Computed values

## wolframite-type scandium orthotantalate (space group No. 13)
PBEsol results
conventional cell volume: 139.2 Å³
number of atoms in the cell: 12
volume per atom: 11.60 Å³

## MnTi$_{2}$Se$_{2}$S$_{2}$ (space group No. 12)
r2SCAN results
conventional cell volume (14 atoms): 271.3 Å³

## stishovite (silicon dioxide) (space group No. 136)
rSCAN results
conventional cell volume: 46.59 Å³
number of atoms in the cell: 6
volume per atom: 7.764 Å³

## L12 Fe3Al (space group Pm-3m)
PBE results
conventional cell volume: 48.61 Å³
number of formula units Z: 1

## GdCu$_{2}$Si$_{2}$ (space group No. 139)
MACE-MPA-0 (machine-learned potential) results
conventional cell volume (Z = 2): 162.2 Å³
volume per atom: 16.22 Å³

## LaCu2Au10 (space group Fmmm)
r2SCAN results
conventional cell volume (52 atoms): 949.0 Å³

## InGaNAs (space group R3m)
MACE-MPA-0 (machine-learned potential) results
conventional cell volume (hexagonal axes): 467.6 Å³
number of atoms in the cell: 24

## TaWZr2C4 (space group Pmm2)
rev-vdW-DF2 results
conventional cell volume: 96.97 Å³
number of atoms in the cell: 8
volume per atom: 12.12 Å³